Task: estimate the DFT-r2SCAN result for SrTa$_2$O$_6$ (space group P$\bar{3}$1m, #162).
Answer: cell volume V (Z = 1) 129.8 Å³

Task: estimate the DFT-r2SCAN result for Ag$_3$GaSe$_3$ (space group P2$_1$/c, #14).
Answer: cell volume V (Z = 4) 649.0 Å³

Q: What does r2SCAN+U give for Mg4Ni2TiO8 (space group I4/mmm)?
A: The cell volume V (30 atoms) is 297.0 Å³ and the volume per atom is 9.900 Å³.

Q: What does MACE-MPA-0 (machine-learned potential) give for HfTa$_2$N$_3$ (space group P$\bar{3}$m1, #164)?
A: The cell volume V is 66.94 Å³ and the number of formula units Z is 1.

Task: estimate the DFT (LDA) result for Ti$_2$PtLiIn$_2$ (space group P$\bar{6}$m2, #187).
Answer: cell volume V 99.03 Å³ and number of formula units Z 1

Task: estimate the mBEEF result for CdHg$_2$Se$_3$ (space group Cmc2$_1$, #36).
Answer: cell volume V (24 atoms) 709.0 Å³

Q: What does DFT-PBE give for Nd2NiAs2 (space group P-4m2)?
A: The cell volume V (5 atoms) is 116.0 Å³ and the volume per atom is 23.20 Å³.

Task: estimate the PET-OMat-S (machine-learned potential) result for InAlPAs (space group P3m1, #156).
Answer: cell volume V 99.70 Å³ and number of formula units Z 1

Task: estimate the DFT-r2SCAN result for LiLa$_2$O$_2$(AsO$_4$) (space group P2/c, #13).
Answer: cell volume V 279.8 Å³ and number of formula units Z 2

Q: What does DFT-PBEsol give for YSc$_2$O$_4$ (space group Cmcm, #63)?
A: The cell volume V (Z = 4) is 325.6 Å³.

Q: What does r2SCAN+rVV10 give for Cu$_5$ScSe$_4$ (space group I$\bar{4}$, #82)?
A: The cell volume V is 372.8 Å³ and the number of formula units Z is 2.

Task: estimate the DFT-PBEsol result for K$_3$CdH$_5$ (space group I4/mcm, #140).
Answer: cell volume V 654.0 Å³ and number of atoms in the cell 36